Within r2SCAN meta-GGA, Hf2Zr3Ni2 (space group #12) is found to have a distance to the convex hull of 48 meV/atom, an energy of cohesion of 5.82 eV/atom, a D(EF) of 0.96 per eV per atom, an unrenormalised electronic heat capacity coefficient of 15.82 mJ/(mol K²), a mass per unit volume of 9.20 g/cm3 and an E_form (SOC) of -0.241 eV/atom.
Within r2SCAN+U, Ba3NiRu2O9 (space group #194) is found to have a heat capacity at 50 K and constant volume of 63 J/(mol K), a heat capacity at 100 K and constant volume of 150 J/(mol K), a heat capacity at 200 K and constant volume of 253 J/(mol K), a heat capacity at 298 K and constant volume of 304 J/(mol K), a heat capacity at 600 K and constant volume of 352 J/(mol K) and a heat capacity at 1000 K and constant volume of 366 J/(mol K).
Within PBEsol+DMFT, the (101) surface of Pt4NiAg (space group P4/mmm) (8.0 Å film) is found to have an electronic specific heat coefficient Cel/T of 31.638 mJ/(mol K²).
Within r2SCAN+rVV10, skippenite (Bi2TeSe2) (space group R-3m) is found to have a phonon entropy Sph(50 K) of 49.5 J/(mol K), a phonon entropy Sph(100 K) of 112.0 J/(mol K), a phonon entropy Sph(200 K) of 191.0 J/(mol K), a phonon entropy Sph(298 K) of 239.0 J/(mol K), a phonon entropy Sph(600 K) of 325.5 J/(mol K) and a phonon entropy Sph(1000 K) of 389.0 J/(mol K).
Within r2SCAN meta-GGA, YbH2P2O7 (space group #15) is found to have a distance to the convex hull of 66 meV/atom, an energy of cohesion of 5.06 eV/atom, a D(EF) of 0.08 per eV per atom, an unrenormalised electronic heat capacity coefficient of 2.3 mJ/(mol K²), a mass per unit volume of 3.97 g/cm3 and an E_form (SOC) of -2.266 eV/atom.
Te (space group Pm-3m) was studied in r2SCAN+rVV10, where its distance to the convex hull equals 67 meV/atom, its energy of cohesion equals 2.44 eV/atom, its D(EF) equals 0.54 per eV per atom, its unrenormalised electronic heat capacity coefficient equals 1.27 mJ/(mol K²), its mass per unit volume equals 6.64 g/cm3 and its E_form (SOC) equals 0.061 eV/atom. Measurements on Te (P3121) find a cohesive energy of 196.73 kJ/mol (enthalpy of atomization at 298 K) and a density of 6.247 g/cm³ (293 K, X-ray). Measurements on Te (amorphous) find a formation enthalpy of 2.7 kcal/mol (298 K).
Hf4Fe5Al (space group #123) was studied in r2SCAN meta-GGA, where its distance to the convex hull equals 153 meV/atom, its energy of cohesion equals 5.38 eV/atom, its D(EF) equals 0.29 per eV per atom, its unrenormalised electronic heat capacity coefficient equals 6.8 mJ/(mol K²), its mass per unit volume equals 11.26 g/cm3 and its E_form (SOC) equals -0.153 eV/atom.
Within PBEsol+DMFT, Ba2NbO4 (space group #139) is found to have an electronic specific heat coefficient Cel/T of 12.033 mJ/(mol K²).
Within r2SCAN meta-GGA, YScRhZn (space group #216) is found to have a distance to the convex hull of 105 meV/atom, an energy of cohesion of 4.39 eV/atom, a D(EF) of 0.59 per eV per atom, an unrenormalised electronic heat capacity coefficient of 5.52 mJ/(mol K²) and a mass per unit volume of 6.49 g/cm3.
amorphous In51Si26Sn23 oxide was studied in r2SCAN+rVV10 (remark: a learned potential made the glass), where its phonon entropy Sph (T = 300 K) equals 2.33 k_B per atom and its zero-point energy (ZPE) equals 74.7 meV/atom.
Within r2SCAN meta-GGA, Ba2CaUO6 (space group #14) is found to have a phonon entropy Sph(50 K) of 29 J/(mol K), a phonon entropy Sph(100 K) of 88 J/(mol K), a phonon entropy Sph(200 K) of 192 J/(mol K), a phonon entropy Sph(298 K) of 271 J/(mol K), a phonon entropy Sph(600 K) of 430 J/(mol K) and a phonon entropy Sph(1000 K) of 554 J/(mol K).
Co3BSn (space group #221) was studied in PBEsol+DMFT, where its electronic specific heat coefficient Cel/T equals 9.060 mJ/(mol K²).